First-principles data

BaCuNiF7 (barium copper nickel fluoride) (C2) / r²SCAN+U / effective mass of holes at 3° to the bc-plane normal 10 m_0 / hole eff. mass (b direction) 26 m_0
Ba2TcF8 (barium technetium fluoride) (C2/m) / DFT-r2SCAN / effective mass of holes at 4° to the c-axis 12 m_0
FrNbOBr4 (C2) / r²SCAN+rVV10 / effective hole mass 23° away from the [101] direction 1.9 m_0 / hole eff. mass (b direction) 4.0 m_0 / effective hole mass 2° away from the [10−1] direction 5.2 m_0
Rb3LiCr2Br9 (rubidium lithium chromium bromide) (P-3m1) / r²SCAN+U+rVV10 / hole effective mass in the ab plane 1.6 m_0 / c-axis hole effective mass 2.7 m_0
Cs5USe5 (cesium uranium selenide) (C2/m) / r²SCAN+rVV10 / hole eff. mass (b direction) 1.0 m_0 / c-axis hole effective mass 4.2 m_0 / effective mass of holes normal to the (100) plane 15 m_0
Na2CdTe2 (sodium cadmium telluride) (Ibam) / r²SCAN+rVV10 / c-axis hole effective mass 0.54 m_0 / hole eff. mass (b direction) 0.66 m_0 / hole eff. mass (a direction) 1.2 m_0
C6H4N2O7U (P2_12_12_1) / r²SCAN+rVV10 / hole eff. mass (b direction) 5.2 m_0 / c-axis hole effective mass 18 m_0
Mg3Ni3MnO8 (magnesium nickel manganese oxide) (R-3m) / r²SCAN+U / hole effective mass in the ab plane 2.0 m_0
Zn3Mn6O16 (zinc manganese oxide) (P2_1) / r²SCAN+U / hole eff. mass (b direction) 8.1 m_0 / effective hole mass 22° away from the [101] direction 13 m_0 / effective hole mass 22° away from the [10−1] direction 24 m_0
Mg2ZnNiO4 (P2/m) / r²SCAN+U / effective hole mass 15° away from the [10−1] direction 1.7 m_0 / hole eff. mass (b direction) 2.0 m_0 / effective hole mass 15° away from the [101] direction 2.3 m_0
Au7P10I (P-31m) / DFT-r2SCAN / hole effective mass in the ab plane 0.46 m_0 / c-axis hole effective mass 7.7 m_0
Ni2Mn3Sb(PO4)6 (P1) / r²SCAN+U / effective hole mass 21° away from the [10−1] direction 2.7 m_0 / effective hole mass 21° away from the [1−11] direction 2.9 m_0 / mh* (19° from b) 4.3 m_0